We ran r²SCAN+rVV10 on Be₂Al₃SiC₂N₃ (No. 160) and found that its magnetic moment per atom is 0.00 Bohr magnetons per atom.
We ran r²SCAN on CoCu₃Al₆ (No. 156) and found that its magnetic moment per atom is 0.00 Bohr magnetons per atom.
When Ni6Al2B (Fm-3m) is calculated with r²SCAN, the magnetic moment per atom is 0.00 Bohr magnetons per atom.
We ran r²SCAN on ThFe2GeC (Cmcm) and found that its magnetic moment per atom is 0.00 Bohr magnetons per atom.